Within PBEsol+DMFT, FeCo2Pt6Ni3 (C2/m) is found to have a largest lasting magnetic moment of any d shell in the paramagnetic regime of 2.884 μB and a largest instantaneous d-shell magnetic moment of 3.049 μB.

CoAlF6 (R-3) was studied in PBEsol+DMFT, where its largest lasting magnetic moment of any d shell in the paramagnetic regime equals 3.820 μB and its largest instantaneous d-shell magnetic moment equals 3.841 μB.

Within PBEsol+DMFT, CuLa2O4 (No. 139) (at the lattice parameters of Gd2CuO4) is found to have a largest lasting magnetic moment of any d shell in the paramagnetic regime of 0.154 μB, a largest instantaneous d-shell magnetic moment of 0.757 μB and a mass enhancement m*/m of 1.590.

Within PBEsol+DMFT, CrH6Rb3 (No. 225) is found to have a largest lasting magnetic moment of any d shell in the paramagnetic regime of 3.293 μB and a largest instantaneous d-shell magnetic moment of 3.469 μB.

BC4CuN4 (No. 215) (under biaxial strain of -2.4% in the (001) plane) was studied in PBEsol+DMFT, where its largest lasting magnetic moment of any d shell in the paramagnetic regime equals 0.000 μB and its largest instantaneous d-shell magnetic moment equals 0.351 μB.

Within PBEsol+DMFT, Hf2N4VZr (No. 47) (at a pressure of 9 GPa) is found to have a largest lasting magnetic moment of any d shell in the paramagnetic regime of 2.056 μB and a largest instantaneous d-shell magnetic moment of 2.478 μB.

CCoHo (No. 131) (at a pressure of 5 GPa) was studied in PBEsol+DMFT, where its largest lasting magnetic moment of any d shell in the paramagnetic regime equals 0.550 μB, its largest instantaneous d-shell magnetic moment equals 1.512 μB and its mass enhancement m*/m equals 1.986.

Within PBEsol+DMFT, TiAl3-type Pt3V (under biaxial strain of +1% in the (100) plane) is found to have a largest lasting magnetic moment of any d shell in the paramagnetic regime of 0.676 μB, a largest instantaneous d-shell magnetic moment of 1.984 μB and a mass enhancement m*/m of 1.419.

Within PBEsol+DMFT, pyrite-type CoTe2 is found to have a largest lasting magnetic moment of any d shell in the paramagnetic regime of 0.357 μB, a largest instantaneous d-shell magnetic moment of 1.396 μB and a mass enhancement m*/m of 1.535.

Within PBEsol+DMFT, ordered Hf0.8Zr0.2Co (No. 123) is found to have a largest lasting magnetic moment of any d shell in the paramagnetic regime of 0.581 μB, a largest instantaneous d-shell magnetic moment of 1.530 μB and a mass enhancement m*/m of 1.792.

gamma-TiAl (P4/mmm) was studied in PBEsol+DMFT, where its largest lasting magnetic moment of any d shell in the paramagnetic regime equals 0.298 μB and its largest instantaneous d-shell magnetic moment equals 1.659 μB.

Substitutional Rh on the Mg site (Rh_Mg) in antifluorite GeMg2 (12.5% Rh doping) was studied in PBEsol+DMFT, where its largest lasting magnetic moment of any d shell in the paramagnetic regime equals 0.131 μB and its largest instantaneous d-shell magnetic moment equals 1.134 μB.